Calculated properties

Ge2MnNi9 (P4/mmm, tetragonal); r²SCAN; formation enthalpy: -0.22 eV atom⁻¹
CuGa2In2O8Zn (Pm, monoclinic), +2% uniaxial deformation along [010]; MS0; maximum spin magnetic moment on a single atom: 0.725 μB